First-principles data

With rVV10, we obtain for H4B2O4 in P21/c a unit-cell volume of 350.8 Å³ and a number of atoms in the cell of 40.
With DFT-r2SCAN, we obtain for rhombohedral MoRh₉V₂ in R3m a conventional cell volume (hexagonal axes) of 491.0 Å³ and a number of formula units Z of 3.
With DFT-PBE, we obtain for zinc-blende AlP in F-43m a conventional cell volume (Z = 4) of 166.9 Å³ and a volume per atom of 20.86 Å³.
Calculations on monoclinic Al₂CFe₂La₂ in C2/m with DFT-r2SCAN yield a unit cell volume (Z = 2) of 266.8 Å³ and a volume per atom of 19.06 Å³.
With DFT-r2SCAN, we obtain for tetragonal Al₃AuY₄ in P4/mmm a cell volume (Z = 1) of 187.5 Å³.
Calculations on hexagonal AlC₂SiV₄ in P6̄m2 with DFT-r2SCAN yield a volume of the unit cell of 92.08 Å³ and a number of atoms in the cell of 8.
Calculations on trigonal Ga₂S₃TeTl₂ in P3m1 with MACE-MPA-0+D3(BJ) (machine-learned potential) yield a cell volume V of 217.9 Å³ and a number of formula units Z of 1.
With SevenNet-0 (machine-learned potential), we obtain for cubic C₁₂Zr in Fm3̄m a unit cell volume (52 atoms) of 291.5 Å³ and a volume per atom of 5.606 Å³.
With DFT-r2SCAN, we obtain for rhombohedral Al₅Zn₃ in R3̄m a cell volume V (hexagonal axes, 24 atoms) of 371.6 Å³.
With r2SCAN+rVV10, we obtain for cubic Li₂O in Pn3̄m a volume of the conventional unit cell of 70.86 Å³ and a number of formula units Z of 2.
With DFT-PBE, we obtain for tetragonal As₂FeKNi in I4̄m2 a conventional cell volume of 200.2 Å³ and a number of atoms in the cell of 10.
Calculations on orthorhombic MnV₂ in Cmcm with DFT-r2SCAN yield a volume of the unit cell (Z = 4) of 151.1 Å³.
With SevenNet-0+D3(BJ) (machine-learned potential), we obtain for cubic CaF₆MgRb₂ in Fm3̄m a volume of the conventional unit cell of 625.9 Å³ and a number of atoms in the cell of 40.
With DFT-PBEsol, we obtain for B2 AlCo a volume of the conventional unit cell (2 atoms) of 22.48 Å³.
Calculations on monoclinic InN₆Sc₃Y₂ in Cm with AM05 yield a cell volume V of 301.9 Å³ and a number of formula units Z of 2.
With DFT-HSE06, we obtain for cubic Br₆Rb₂Re in Fm3̄m (remark: not the ground state) a unit-cell volume (Z = 4) of 1238 Å³.
Calculations on trigonal As₂CaCd₂ in P3̄m1 with MACE-MPA-0 (machine-learned potential) yield a unit cell volume of 124.6 Å³ and a number of formula units Z of 1.
Calculations on TlSe-type InGaSe2 in I4/mcm with DFT-r2SCAN yield a unit-cell volume (16 atoms) of 417.4 Å³ and a volume per atom of 26.09 Å³.
Calculations on olivine-type GdGeNaO₄ with PBE0 yield a unit cell volume (Z = 4) of 401.0 Å³.
With SevenNet-0+D3(BJ) (machine-learned potential), we obtain for tetragonal CdHg₄Te₅ in I4̄m2 a volume of the conventional unit cell of 703.3 Å³ and a number of formula units Z of 2.
Calculations on tetragonal AlCa₂NbO₆ in I4/m with optPBE-vdW yield a cell volume V of 227.8 Å³ and a number of formula units Z of 2.
Calculations on tetragonal PbV₂ in I4/mmm with rSCAN yield a cell volume V of 99.40 Å³ and a number of formula units Z of 2.
With DFT (LDA), we obtain for hexagonal InNTi₂ in P6₃/mmc a unit cell volume (8 atoms) of 109.0 Å³.
With DFT-r2SCAN, we obtain for trigonal ClEuPYb in P3̄m1 a cell volume V (8 atoms) of 205.6 Å³.
Calculations on VFe5Al2 in I4/mmm with DFT-r2SCAN yield a cell volume V of 199.8 Å³ and a number of formula units Z of 2.
With DFT-r2SCAN, we obtain for tetragonal Ba₂Ru₂Sb₄Zn in P4/nmm a volume of the conventional unit cell of 497.3 Å³ and a number of atoms in the cell of 18.
With DFT-PBE, we obtain for orthorhombic O₄PbSi in C222₁ a unit cell volume (48 atoms) of 888.5 Å³ and a volume per atom of 18.51 Å³.
Calculations on NaYB4C4 in I422 with DFT-HSE06 yield a volume of the conventional unit cell of 202.2 Å³ and a number of formula units Z of 2.
With DFT-PBE, we obtain for half-Heusler AuBiCa a cell volume of 338.6 Å³ and a number of atoms in the cell of 12.
Calculations on tetragonal Co₆FeMn in I4/mmm with DFT-PBEsol (remark: doubtful) yield a cell volume of 166.7 Å³, a number of atoms in the cell of 16 and a volume per atom of 10.42 Å³.
Calculations on Hf3SnO8 in Amm2 with MACE-MPA-0 (machine-learned potential) yield a unit cell volume of 273.8 Å³ and a number of formula units Z of 2.
With SG4, we obtain for Cs2KTl3I6 in Cm a volume of the unit cell of 1120 Å³ and a number of atoms in the cell of 24.